First-principles data

Ba2PtO2F2 (space group I4/mmm) by optB88-vdW (remark: doubtful: it includes the strain energy of another functional's geometry) → ΔH_f -2.84 eV per atom
zincblende SiC, nearest-neighbor H_i–O_C pair by hybrid DFT (HSE06) → metastable triple donor level (+2/+3) above E_v 1.53 eV, metastable triple donor level (+2/+3) below E_c 0.70 eV
TiTaFe2 (space group P4/mmm) by DFT (r2SCAN) → reflectance at 450 nm 52 %, reflectance at 550 nm 52 %, reflectance at 633 nm 55 %, reflectance at 650 nm 55 %
AgBi5Se8 (space group F-43m) by r2SCAN+rVV10 → 11 component of the elastic stiffness tensor in Voigt notation 58.0 GPa, 12 component of the elastic stiffness tensor in Voigt notation 48.1 GPa, 44 component of the elastic stiffness tensor in Voigt notation 7.7 GPa
C14H10CdN6Zn (space group Cccm) by r2SCAN+rVV10 → b-axis hole effective mass 5.0 m0, hole effective mass along a 6.0 m0, hole effective mass along the c axis 6.6 m0
TiTa3Mn8 (space group P3m1) by DFT (r2SCAN) → Ti 3d orbital occupancy per atom 2.9, E_F-referenced center of mass of the occupied Ti 3d partial DOS -1.69 eV, Ta 5d orbital occupancy per atom 4.2, E_F-referenced center of mass of the occupied Ta 5d partial DOS -2.20 eV, Mn 3d orbital occupancy per atom 5.7, E_F-referenced center of mass of the occupied Mn 3d partial DOS -2.80 eV
ScNbO4 (space group C2/m), temperature: 300 K by DFT (r2SCAN) → lattice contribution to the thermal conductivity along a within one grain of size 100 nm 4.7 W/m·K, intragranular κ_lat along the b axis (grain size 100 nm) 9.6 W/m·K, phonon thermal conductivity in the c direction inside one 100 nm grain 4.2 W/m·K
ScRh3Al2 (space group P4/mmm) by DFT (r2SCAN) → ε_2 at 3 eV excluding the intraband (Drude) term 11, ε_2 at 5 eV excluding the intraband (Drude) term 12
BaCaRh2Ge2 (space group P4mm) by r2SCAN+rVV10 → mean atomic volume 23.9 Å³/atom
KYP2O7 (space group Cmcm), electrons by HSE06+SOC → Seebeck coefficient α for a doping density of 1e+18/cm³ at 900 K -551 uV/K, Seebeck coefficient α for a doping density of 1e+19/cm³ at 900 K -354 uV/K, Seebeck coefficient α for a doping density of 1e+20/cm³ at 900 K -168 uV/K
CaUS3 (space group Pnma) by DFT (r2SCAN) → energy above the hull (EAH) 30 meV/atom, cohesive energy (E_coh) 5.33 eV per atom, ρ_calc 5.41 g/cm³, formation energy E_f calculated with spin–orbit coupling (SOC) -2.053 eV per atom
CdAs2 (space group P41212), temperature: 300 K by r2SCAN+rVV10 → phonon thermal conductivity 4.0 W/m·K, monoisotopic lattice thermal conductivity 4.0 W/m·K, lattice thermal conductivity κ_L for 100 nm grains 1.7 W/m·K, phononic thermal diffusivity 2.7 mm²/s, volumetric specific heat at constant volume 1.45 MJ/(m³ K), C_v-weighted anharmonic phonon linewidth as % of frequency 1.4